r2SCAN run on Y4N3F (Cmmm) finished: spectral reflectance R(λ) at 450 nm = 11 %, spectral reflectance R(λ) at 550 nm = 35 %, spectral reflectance R(λ) at 633 nm = 59 %, spectral reflectance R(λ) at 650 nm = 62 %